Computed values

Q: What does mBEEF give for tetragonal OsLaSi₃ in I4mm (at the lattice parameters of LaFeSi₃)?
A: The near-Fermi-level density of states (DOS, window half-width ≈ 0.2 eV) is 0.344 states/eV per atom.

Q: What does r2SCAN meta-GGA give for Zr2PdSb3 in P-4m2?
A: The average Zr Bader charge is 1.52 e, the average Pd Bader charge is -0.67 e and the average Sb Bader charge is -0.79 e.